Calculated properties

PBE run on zinc iridium fluoride ZnIrF7 (space group C2/m, #12) finished: maximum local magnetic moment = 0.82 Bohr magnetons, saturation magnetic polarisation Js = 0.00 T, energy of the lowest non-ferromagnetic order relative to the ferromagnetic state = -1 meV per magnetic atom
r²SCAN run on Na2BaMgV2O8 (space group P-3, #147) finished: density = 3.90 g/cc, formation energy ΔEcp relative to the most competing phases = -33 meV atom⁻¹, cohesive energy Ec = 5.50 eV/atom
anisotropic Eliashberg theory in PBEsol run on lithium palladium phosphide Li2PdP (space group F-43m, #216) finished: superconducting transition temperature from anisotropic Eliashberg theory = 4.7 K
r²SCAN+U, scaled to measurement run on melilite-type Ca2MgGe2O7 finished: photoluminescence (PL) emission energy of divalent manganese from r2SCAN with a Hubbard U correction = 2.43 eV
r²SCAN run on CsBiP2Se6 (space group Pc, #7) finished: mean atomic volume = 32.7 Å^3/atom
HSE06 run on calcium manganese zinc arsenide CaMnZnAs2 (space group P3m1, #156) finished: calculated energy band gap = 1.27 eV
r²SCAN with independent particles and HSE06's gap, where absorption reaches 1 per μm run on Ga3Al5O12 (space group R3), gap: HSE06, wavelength: 589, thickness: 500 (remark: by direct transitions alone, 0.11 eV above the indirect gap) finished: photon energy at α = 1 × 10⁴ cm⁻¹ = 6.54 eV
r²SCAN+rVV10 run on InTe (space group C2/m) finished: calculated smallest direct bandgap minus fundamental bandgap of an isolated layer = 0.46 eV, monolayer ionization potential = 5.26 eV, vacuum level difference across the freestanding monolayer = 0.00 eV, calculated bulk-to-monolayer band-gap widening = 0.81 eV, areal magnetization of an isolated monolayer = 0 μB per nm²
PBE+D3(BJ) run on Sb4S3Te3 (space group Cm, #8), 2D form, 2-layer finished: cleavage energy = 0.50 J m⁻²
r²SCAN run on VCo2Pt2 (space group P4/m) finished: density = 14.04 g/cc, cohesive energy Ec = 5.39 eV/atom, electronic density of states at the Fermi level N(EF) = 0.812 per eV per atom
PBEsol run on CaCu5-type SrCu5 finished: D(E) averaged from about 0.2 eV below to about 0.2 eV above EF = 0.493 states/eV per atom
r²SCAN+D3(BJ) run on cristobalite-like BPO4, ε_biax = +0.75% in the (001) plane finished: calculated direct band gap = 8.542 eV